formula & space group & system & method & result \\
\hline
gamma-Ca2SiO4 & Pnma & N on O's site, site 4c at 0.41 0.25 0.25, in the growth that favours it most & r2SCAN with HSE06 band edges & defect formation energy E^f for a mid-gap Fermi level 2.05 eV \\
alpha-calcium pentafluoroaluminate & - & - & r2SCAN & conduction-band effective mass along b 0.57 m0; electron mass parallel to the c-axis 0.57 m0; conduction-band effective mass along the bc-plane normal 0.61 m0 \\
tetragonal NiAlCrO$_{4}$ & #91 & - & r2SCAN+U and HSE06 & elastic stiffness constant C$_{11}$ 367 GPa; elastic stiffness constant C$_{12}$ 139 GPa; elastic stiffness constant C$_{13}$ 161 GPa; elastic stiffness constant C$_{33}$ 341 GPa; elastic stiffness constant C$_{44}$ 110 GPa; elastic stiffness constant C$_{66}$ 92.7 GPa \\
monoclinic Rb$_{2}$Pt(H$_{2}$O$_{2}$)(CN)$_{4}$ & #15 & - & r2SCAN & ⟨q$_{Bader}$⟩(Rb) 0.90 e; ⟨q$_{Bader}$⟩(Pt) 0.65 e; ⟨q$_{Bader}$⟩(C) 0.87 e; ⟨q$_{Bader}$⟩(O) -0.65 e; ⟨q$_{Bader}$⟩(N) -1.47 e; ⟨q$_{Bader}$⟩(H) 0.62 e \\